First-principles data

crystal & symmetry & theory & unit-cell volume (Z = 1) [Å³] \\
\hline
Pb3SnO & Pm-3m & DFT-r2SCAN & 128.6 \\